MACE-MPA-0 (machine-learned potential) run on Sc2CoAl3 in P63/mmc finished: volume of the unit cell (12 atoms) = 199.5 Å³